AgScTe2 (P-3m1), holes by r2SCAN with spin–orbit coupling (remark: The undoped crystal's own electrons and holes change the coefficient by 10 μV/K or more up to 10¹⁸ per cm³ at 300 K, up to 10¹⁹ at 600 K and up to 10²⁰ at 900 K, and the second set's often at heavier doping and lower temperature too. Those values hang on the gap, and on giving electrons and holes the same relaxation time. r2SCAN usually makes a gap too narrow. HSE06 gives these bands a gap of 0.52 eV) -> largest ratio of power factor to scattering time at room temperature 13 ×10¹⁰ W/(m K² s), largest ratio of power factor to scattering time at 600 K 34 ×10¹⁰ W/(m K² s), largest ratio of power factor to scattering time at 900 K 59 ×10¹⁰ W/(m K² s)
ZnVO3F (P2_1/m), conduction electrons by r2SCAN with spin–orbit coupling (remark: The electrons are so heavy that they may hop rather than move in bands, which the calculation assumes) -> largest ratio of power factor to scattering time at room temperature 9.1 ×10¹⁰ W/(m K² s), largest ratio of power factor to scattering time at 600 K 20 ×10¹⁰ W/(m K² s), largest ratio of power factor to scattering time at 900 K 22 ×10¹⁰ W/(m K² s)
Te3SeO8 (P-1), positive charge carriers (holes) by r2SCAN with spin–orbit coupling -> largest ratio of power factor to scattering time at room temperature 9.8 ×10¹⁰ W/(m K² s), largest ratio of power factor to scattering time at 600 K 13 ×10¹⁰ W/(m K² s), largest ratio of power factor to scattering time at 900 K 15 ×10¹⁰ W/(m K² s)
apatite-type Ba2La3Si3O12F, conduction electrons by r2SCAN with spin–orbit coupling (remark: The electrons are so heavy that they may hop rather than move in bands, which the calculation assumes) -> largest ratio of power factor to scattering time at room temperature 0.72 ×10¹⁰ W/(m K² s), largest ratio of power factor to scattering time at 600 K 0.93 ×10¹⁰ W/(m K² s), largest ratio of power factor to scattering time at 900 K 0.84 ×10¹⁰ W/(m K² s)
Mg3(BO3)(OH)3 (P6_3/m), positive charge carriers (holes) by r2SCAN with spin–orbit coupling (remark: The holes are so heavy that they may hop rather than move in bands, which the calculation assumes) -> largest ratio of power factor to scattering time at room temperature 6.5 ×10¹⁰ W/(m K² s), largest ratio of power factor to scattering time at 600 K 7.5 ×10¹⁰ W/(m K² s), largest ratio of power factor to scattering time at 900 K 7.4 ×10¹⁰ W/(m K² s)
scandium sesquisulfide (Fddd), positive charge carriers (holes) by HSE06 with spin–orbit coupling -> largest ratio of power factor to scattering time at room temperature 7.7 ×10¹⁰ W/(m K² s), largest ratio of power factor to scattering time at 600 K 22 ×10¹⁰ W/(m K² s), largest ratio of power factor to scattering time at 900 K 36 ×10¹⁰ W/(m K² s)
rock-salt neodymium monoantimonide, positive charge carriers (holes) by HSE06 -> largest ratio of power factor to scattering time at room temperature 0.53 ×10¹⁰ W/(m K² s), largest ratio of power factor to scattering time at 600 K 2.3 ×10¹⁰ W/(m K² s), largest ratio of power factor to scattering time at 900 K 5.5 ×10¹⁰ W/(m K² s)
KTbS2 (R-3m), electrons by HSE06 -> largest ratio of power factor to scattering time at room temperature 12 ×10¹⁰ W/(m K² s), largest ratio of power factor to scattering time at 600 K 34 ×10¹⁰ W/(m K² s), largest ratio of power factor to scattering time at 900 K 62 ×10¹⁰ W/(m K² s)
aluminium niobate (Pbcn), positive charge carriers (holes) by r2SCAN with spin–orbit coupling -> largest ratio of power factor to scattering time at room temperature 11 ×10¹⁰ W/(m K² s), largest ratio of power factor to scattering time at 600 K 27 ×10¹⁰ W/(m K² s), largest ratio of power factor to scattering time at 900 K 37 ×10¹⁰ W/(m K² s)
TeS2O8 (C2/m), conduction electrons by HSE06 with spin–orbit coupling -> largest ratio of power factor to scattering time at room temperature 5.0 ×10¹⁰ W/(m K² s), largest ratio of power factor to scattering time at 600 K 14 ×10¹⁰ W/(m K² s), largest ratio of power factor to scattering time at 900 K 24 ×10¹⁰ W/(m K² s)
Sr3GeN3 (R-3), holes by r2SCAN with spin–orbit coupling (remark: The undoped crystal's own electrons and holes change the coefficient by 10 μV/K or more up to 10¹⁹ per cm³ at 600 K and up to 10²⁰ at 900 K, and the second set's often at heavier doping and lower temperature too. Those values, of which some even have their sign reversed, hang on the gap, and on giving electrons and holes the same relaxation time. r2SCAN usually makes a gap too narrow. HSE06 gives these bands a gap of 0.79 eV) -> largest ratio of power factor to scattering time at room temperature 12 ×10¹⁰ W/(m K² s), largest ratio of power factor to scattering time at 600 K 24 ×10¹⁰ W/(m K² s), largest ratio of power factor to scattering time at 900 K 29 ×10¹⁰ W/(m K² s)
NaY(PO4)F (C2/m), positive charge carriers (holes) by r2SCAN with spin–orbit coupling (remark: The holes are so heavy that they may hop rather than move in bands, which the calculation assumes) -> largest ratio of power factor to scattering time at room temperature 12 ×10¹⁰ W/(m K² s), largest ratio of power factor to scattering time at 600 K 14 ×10¹⁰ W/(m K² s), largest ratio of power factor to scattering time at 900 K 15 ×10¹⁰ W/(m K² s)